hexagonal CrS4V in #187
functional: DFT-HSE06
computed VBM–CBM gap: 0.51 eV

cubic KO12Rb4U3 in #229
functional: DFT-HSE06
computed VBM–CBM gap: 0.00 eV